Computed values

Compound  Space group  Theory  Result
BeCdSn₂As₄  I4̄, tetragonal  r2SCAN  unit-cell volume 402.1 Å³; number of formula units Z 2
IrPtSn₄  P4/mmm, tetragonal  PBEsol  unit cell volume 130.4 Å³; number of formula units Z 1